Computed values

self-consistent phonons (a learned potential corrected by PBEsol, on DFT's structure as the potential relaxed it when warm) gives DyBi2O4I (P4/mmm) a lowest dynamically stable temperature from SCPH with a PBEsol-corrected potential of 0.0 K, a lowest static phonon frequency among modes that double the unit cell at 300 K from SCPH using a potential corrected to PBEsol of 22 cm-1, a static frequency of the lowest zone-center optical phonon at 300 K (SCPH, PBEsol-corrected potential) of 56 cm-1, a static frequency of the softest superlattice mode at 300 K from SCPH using an interatomic potential corrected to PBEsol of 22 cm-1, a S_vib(300 K) from SCPH with a PBEsol-corrected MLIP of 236.0 J/(mol K) and a phonon free energy F_ph (300 K, SCPH, PBEsol-corrected machine-learning force field) of -2.7 meV atom⁻¹.